Calculated properties

At the r²SCAN+U level, Sr7CaMn5Ti3O24 (Cm) shows a Nv at 300 K of 7.5e+19 cm⁻³, a splitting between the top valence band and the next same-spin band of 0.01 eV and a magnitude of the VBM offset between spin channels of 0.06 eV.
According to r²SCAN+U, Li3Fe3O8 (C2/m) has a Nv at 300 K of 4.1e+19 cm⁻³, a splitting between the top valence band and the next same-spin band of 0.20 eV and a magnitude of the VBM offset between spin channels of 0.57 eV.
According to r2SCAN meta-GGA, Li3LaCe2S6 (C2/m) has a Nv at 300 K of 1.3e+21 cm⁻³, a splitting between the top valence band and the next same-spin band of 0.00 eV and a magnitude of the VBM offset between spin channels of 1.92 eV.
According to r²SCAN+rVV10, C24H26Cl2CoN4O16 (P-1) has a Nv at 300 K of 3e+20 cm⁻³, a splitting between the top valence band and the next same-spin band of 0.28 eV and a magnitude of the VBM offset between spin channels of 0.46 eV.
According to r²SCAN+U, Ni13Al4Sb2Si2O28 (C2/m) has a Nv at 300 K of 3.8e+20 cm⁻³, a splitting between the top valence band and the next same-spin band of 0.15 eV and a magnitude of the VBM offset between spin channels of 0.13 eV.
According to r²SCAN+rVV10, C10H24N2NiO6 (C2) has a Nv at 300 K of 1.6e+20 cm⁻³, a splitting between the top valence band and the next same-spin band of 0.52 eV and a magnitude of the VBM offset between spin channels of 0.39 eV.
At the r²SCAN+U level, MnAlTeO6 (C2/c) shows a Nv at 300 K of 6.5e+19 cm⁻³, a splitting between the top valence band and the next same-spin band of 0.17 eV and a magnitude of the VBM offset between spin channels of 0.34 eV.
According to r2SCAN meta-GGA, SrPa2PuO8 (I-4m2) has a Nv at 300 K of 1.1e+20 cm⁻³, a splitting between the top valence band and the next same-spin band of 0.32 eV and a magnitude of the VBM offset between spin channels of 1.06 eV.
According to r²SCAN+U, Li3Ni4O8 (C2/m) has a Nv at 300 K of 6.2e+19 cm⁻³, a splitting between the top valence band and the next same-spin band of 0.00 eV and a magnitude of the VBM offset between spin channels of 0.00 eV.
At the r²SCAN+U level, Li2MoOF5 (Cm) shows a Nv at 300 K of 7.5e+20 cm⁻³, a splitting between the top valence band and the next same-spin band of 2.11 eV and a magnitude of the VBM offset between spin channels of 2.27 eV.
At the r2SCAN meta-GGA level, KAmHfZrO6 (Cm) shows a Nv at 300 K of 7.6e+20 cm⁻³, a splitting between the top valence band and the next same-spin band of 0.00 eV and a magnitude of the VBM offset between spin channels of 1.30 eV.
At the r²SCAN+rVV10 level, AgC2S2O6F6 (silver(II) triflate) (P-1) shows a Nv at 300 K of 3.2e+20 cm⁻³ and a splitting between the top valence band and the next same-spin band of 0.01 eV.
According to r2SCAN meta-GGA, K2PbCuF8 (P-1) has a Nv at 300 K of 1.1e+21 cm⁻³, a splitting between the top valence band and the next same-spin band of 0.24 eV and a magnitude of the VBM offset between spin channels of 0.05 eV.
At the r²SCAN+U level, GaVF6 (R-3) shows a Nv at 300 K of 1.9e+21 cm⁻³ and a splitting between the top valence band and the next same-spin band of 0.00 eV.
According to r²SCAN+U, Mg6VO8 (Fm-3m) has a Nv at 300 K of 1.4e+20 cm⁻³, a splitting between the top valence band and the next same-spin band of 1.88 eV and a magnitude of the VBM offset between spin channels of 1.80 eV.
According to r²SCAN+U, Cs2RbMo3F12 (R-3m) has a Nv at 300 K of 4.4e+20 cm⁻³, a splitting between the top valence band and the next same-spin band of 0.18 eV and a magnitude of the VBM offset between spin channels of 0.26 eV.
At the r²SCAN+rVV10 level, C6H8FeN8O2S2 (C2/c) shows a Nv at 300 K of 1.2e+21 cm⁻³, a splitting between the top valence band and the next same-spin band of 0.00 eV and a magnitude of the VBM offset between spin channels of 1.39 eV.
According to r²SCAN+U, Ca6AlCr3Si6O24 (C2/c) has a Nv at 300 K of 4.9e+20 cm⁻³, a splitting between the top valence band and the next same-spin band of 0.00 eV and a magnitude of the VBM offset between spin channels of 0.05 eV.
At the r²SCAN+U level, CuFeCm2O6 (P21/c) shows a Nv at 300 K of 2.7e+20 cm⁻³, a splitting between the top valence band and the next same-spin band of 0.00 eV and a magnitude of the VBM offset between spin channels of 0.13 eV.
At the r²SCAN+U level, NiTa2O6 (nickel tantalate) (Pbcn) shows a Nv at 300 K of 5e+20 cm⁻³, a splitting between the top valence band and the next same-spin band of 0.00 eV and a magnitude of the VBM offset between spin channels of 0.30 eV.
At the r²SCAN+rVV10 level, NaCu2ZrCl8 (P-1) shows a Nv at 300 K of 2.3e+20 cm⁻³, a splitting between the top valence band and the next same-spin band of 0.16 eV and a magnitude of the VBM offset between spin channels of 0.46 eV.
At the r2SCAN meta-GGA level, Ag6InF12 (R-3) shows a Nv at 300 K of 1.1e+21 cm⁻³, a splitting between the top valence band and the next same-spin band of 0.00 eV and a magnitude of the VBM offset between spin channels of 0.38 eV.
According to r2SCAN meta-GGA, PmNpO4 (P4/mbm) has a Nv at 300 K of 2.1e+20 cm⁻³, a splitting between the top valence band and the next same-spin band of 0.00 eV and a magnitude of the VBM offset between spin channels of 1.64 eV.
According to r²SCAN+rVV10, RbEuSb (P4/nmm) has a Nv at 300 K of 6e+21 cm⁻³, a splitting between the top valence band and the next same-spin band of 0.00 eV and a magnitude of the VBM offset between spin channels of 1.08 eV.
According to r²SCAN+U+rVV10, Rb3Ti2Br9 (Cmc21) has a Nv at 300 K of 3.4e+20 cm⁻³, a splitting between the top valence band and the next same-spin band of 0.00 eV and a magnitude of the VBM offset between spin channels of 1.04 eV.
At the r2SCAN meta-GGA level, Cs3Ca2PuO6 (C2/m) shows a Nv at 300 K of 3.4e+20 cm⁻³, a splitting between the top valence band and the next same-spin band of 0.01 eV and a magnitude of the VBM offset between spin channels of 1.36 eV.
At the r²SCAN+U level, vanadium dioxide(R) shows a Nv at 300 K of 1.1e+20 cm⁻³, a splitting between the top valence band and the next same-spin band of 0.00 eV and a magnitude of the VBM offset between spin channels of 0.85 eV.
At the r²SCAN+rVV10 level, C12H12CoO6 (P21/c) shows a Nv at 300 K of 2.5e+20 cm⁻³, a splitting between the top valence band and the next same-spin band of 0.00 eV and a magnitude of the VBM offset between spin channels of 0.69 eV.
According to r²SCAN+rVV10, Rb2CuMnSe4 (Fddd) has a Nv at 300 K of 1.6e+20 cm⁻³, a splitting between the top valence band and the next same-spin band of 0.00 eV and a magnitude of the VBM offset between spin channels of 0.17 eV.
At the r²SCAN+U level, NaCeTiO4 (P4/nmm) shows a Nv at 300 K of 1.1e+20 cm⁻³, a splitting between the top valence band and the next same-spin band of 0.05 eV and a magnitude of the VBM offset between spin channels of 2.91 eV.
According to r²SCAN+rVV10, K2GaNpCl6 (R3) has a Nv at 300 K of 3.5e+20 cm⁻³, a splitting between the top valence band and the next same-spin band of 0.10 eV and a magnitude of the VBM offset between spin channels of 1.49 eV.
At the r²SCAN+U level, Fe2(SeO4)3 (iron(III) selenate) (P21/c) shows a Nv at 300 K of 5.7e+20 cm⁻³, a splitting between the top valence band and the next same-spin band of 0.00 eV and a magnitude of the VBM offset between spin channels of 0.03 eV.